Computed values

formula & symmetry & method & result \\
\hline
HfZrFeRh & F-43m & DFT-r2SCAN & electronic DOS at the Fermi energy 0.44 per eV per atom \\
Mg$_{3}$Pt$_{5}$ & Cmmm & DFT-r2SCAN & L* (CIELAB colour) 81; a* 1; yellowness (b*) -1; C* value in CIELAB color space 2 \\